DFT results

intermetallic BaPd5Sn3 in Cmcm by DFT (r2SCAN) -> hyperbolic spectral bandwidth Δ(ħω) 0.00 eV, mean imaginary part of the interband dielectric function from 800 to 2500 nm 43
intermetallic YMgAl4 in Immm by DFT (r2SCAN) -> hyperbolic spectral bandwidth Δ(ħω) 0.00 eV, mean imaginary part of the interband dielectric function from 800 to 2500 nm 39
CuAl2 in I4/mmm by DFT (r2SCAN) -> hyperbolic spectral bandwidth Δ(ħω) 0.00 eV, mean imaginary part of the interband dielectric function from 800 to 2500 nm 41
lanthanum gold nitride La6Au3N2 in I4/mmm by DFT (r2SCAN) -> hyperbolic spectral bandwidth Δ(ħω) 0.00 eV, mean imaginary part of the interband dielectric function from 800 to 2500 nm 32
SrRh6Ga12 in R-3m by DFT (r2SCAN) -> hyperbolic spectral bandwidth Δ(ħω) 0.00 eV, mean imaginary part of the interband dielectric function from 800 to 2500 nm 36
intermetallic In5Ga2Bi2 in Cmce by r²SCAN+rVV10 -> hyperbolic spectral bandwidth Δ(ħω) 0.00 eV, mean imaginary part of the interband dielectric function from 800 to 2500 nm 101
Au2BiGe2 in I4/mmm by DFT (r2SCAN) -> hyperbolic spectral bandwidth Δ(ħω) 0.00 eV, mean imaginary part of the interband dielectric function from 800 to 2500 nm 68
strontium lanthanum manganese oxide SrLaMn2O6 in I-42m by r²SCAN+U -> hyperbolic spectral bandwidth Δ(ħω) 0.00 eV, mean imaginary part of the interband dielectric function from 800 to 2500 nm 2.7
intermetallic LiMg3Rh2 in P-3m1 by DFT (r2SCAN) -> hyperbolic spectral bandwidth Δ(ħω) 0.00 eV, mean imaginary part of the interband dielectric function from 800 to 2500 nm 37
intermetallic CaAg4In4 in I4/m by DFT (r2SCAN) -> hyperbolic spectral bandwidth Δ(ħω) 0.00 eV, mean imaginary part of the interband dielectric function from 800 to 2500 nm 47
AlB2-type B2Ho by DFT (r2SCAN) -> hyperbolic spectral bandwidth Δ(ħω) 0.00 eV, mean imaginary part of the interband dielectric function from 800 to 2500 nm 1.3
HI2 in C2/m by r²SCAN+rVV10 -> hyperbolic spectral bandwidth Δ(ħω) 2.14 eV, mean imaginary part of the interband dielectric function from 800 to 2500 nm 7.7